DFT results

Calculations on LaY₅Al₂O₁₂ (Cm, monoclinic) with DFT-r2SCAN yield a cell volume of 537.7 Å³ and a number of formula units Z of 2.
Calculations on ZrPt₂Zn (Fm3̄m, cubic) with HSEsol yield a cell volume (16 atoms) of 258.7 Å³.